First-principles data

r2SCAN+rVV10 predicts that C$_{24}$H$_{31}$BN$_{9}$Tl [R3m, No. 160] has a distance to the next valence band of 0.45 eV. r2SCAN+rVV10 gives 3R-molybdenum ditelluride [R3m, No. 160] (600 K) a median free path (heat carriers) of 45 nm, a median speed (heat carriers) of 2.3 km/s and a median lifetime (heat carriers) of 17 ps. r2SCAN + spin-orbit coupling gives electrons in CsBrF6 [R-3] (remark: The electrons are so heavy that they may hop rather than move in bands, which the calculation assumes) a Seebeck coefficient at 300 K (doping 1e+18 per cm³) of -781 μV/K, a Seebeck coefficient at 300 K (doping 1e+19 per cm³) of -582 μV/K, a Seebeck coefficient at 300 K (doping 1e+20 per cm³) of -384 μV/K and a Seebeck coefficient at 300 K (doping 1e+21 per cm³) of -186 μV/K. r2SCAN with HSE06 band edges gives a selenium self-interstitial in yttrium fluoroselenide (YSeF) [P2$_{1}$/m, No. 11] a transition level above valence band (0/-2) of 1.96 eV and a transition level below conduction band (0/-2) of 1.10 eV. r2SCAN predicts that Zn$_{7}$Sr$_{3}$Ba$_{2}$ [P$\bar{6}$2m, No. 189] has a mean Bader charge (Ba) of 1.12 e, a mean Bader charge (Sr) of 1.29 e and a mean Bader charge (Zn) of -0.88 e. r2SCAN+rVV10 with HSE06 band edges predicts that a monoclinic zirconium triselenide (001)/tetragonal copper indium diselenide (103) heterostructure has a valence offset (film less substrate) of -0.203 eV and a conduction offset (film less substrate) of 0.00168 eV. r2SCAN gives Sn$_{3}$Nb$_{12}$Te [Pmmm, No. 47] a mean Bader charge (Nb) of 0.34 e, a mean Bader charge (Sn) of -0.96 e and a mean Bader charge (Te) of -1.18 e. r2SCAN gives YNiSiN [P4/nmm] a density of 5.819 g/cm³, a mean distance to the nearest neighbour of 2.012 Å, a lattice constant a of 3.633 Å, a lattice constant c of 8.201 Å and a mean distance from the Y site to its 5 nearest neighbours of 2.522 Å.